Q: What does r2SCAN+rVV10 give for P2TeO7 [P-1]?
A: The cell volume is 250.2 Å³ and the number of atoms in the cell is 20.

Q: What does DFT (r2SCAN) give for Gd3Ni6Si2 [Im-3m]?
A: The cell volume (44 atoms) is 673.2 Å³.

Task: estimate the DFT-PBEsol result for Sc4Mg3Cu intermetallic [P4/mmm].
Answer: cell volume (8 atoms) 170.2 Å³

Q: What does DFT (r2SCAN) give for Y2NiCu intermetallic [Pm-3m]?
A: The cell volume (Z = 4) is 318.7 Å³ and the volume per atom is 19.92 Å³.